Computed values

crystal, theory, remark, result
Cu₆Sn₅ in which Ni and Zn respectively replace 4 of 12 Cu and 5 of 10 Sn atoms, r2SCAN, it fails the test of stability, relative volume change upon formation from the pure elements -0.57 %; formation energy (E_form) -0.0587 eV/atom; energy with respect to the most stable combination of other phases 0.0943 eV/atom
Ni₅Ga₃ phase, r2SCAN, -, relative volume change upon formation from the pure elements -16.5 %; formation energy (E_form) -276.8 kJ/mol; energy with respect to the most stable combination of other phases -3.12 kJ/mol; Young's modulus 198 GPa; bulk modulus (K) 187 GPa; rigidity modulus 75 GPa
Ag₃Sn in which Zn and Al respectively replace 2 of 18 Ag and 3 of 6 Sn atoms, r2SCAN, -, relative volume change upon formation from the pure elements -3.43 %; formation energy (E_form) -0.0140 eV/atom; energy with respect to the most stable combination of other phases 0.0038 eV/atom
Pd₂Al₃ phase, r2SCAN, -, relative volume change upon formation from the pure elements 2.44 %; formation energy (E_form) -390.5 kJ/mol; energy with respect to the most stable combination of other phases -20.5 kJ/mol; Young's modulus 189 GPa; bulk modulus (K) 141 GPa; rigidity modulus 74 GPa
NiAl with 1/10 substitution of Ni atoms by Ag, r2SCAN, -, relative volume change upon formation from the pure elements -10.4 %; formation energy (E_form) -0.589 eV/atom; energy with respect to the most stable combination of other phases 0.047 eV/atom
Au₉In₄ in which Cu and Al respectively replace 4 of 36 Au and 3 of 16 In atoms, r2SCAN, it fails the test of stability, relative volume change upon formation from the pure elements -4.74 %; formation energy (E_form) -0.179 eV/atom; energy with respect to the most stable combination of other phases 0.022 eV/atom
AuIn2 with Ag on 1 of 7 Au sites, r2SCAN, -, relative volume change upon formation from the pure elements 1.50 %; formation energy (E_form) -0.2738 eV/atom; energy with respect to the most stable combination of other phases -0.0001 eV/atom
Ni3Al4 with Zn on 5 of 24 Ni sites, r2SCAN, it fails the test of stability, relative volume change upon formation from the pure elements -3.52 %; formation energy (E_form) -0.493 eV/atom; energy with respect to the most stable combination of other phases 0.053 eV/atom